## weberite-type Ba₂O₇U₂(110) surface
r2SCAN results
remark: may be polar
surface energy per unit area: 0.91 J/m2

## AlAsSiTe₃Zn(001) surface (No. 8)
r2SCAN results
remark: may be polar
surface energy per unit area: 0.65 J/m2